formula & symmetry & theory & electronic heat capacity coefficient γ [mJ/(mol K²)] \\
\hline
hexagonal Sc$_2$Fe$_3$Cu & #194 & PBEsol+DMFT & 77.52 \\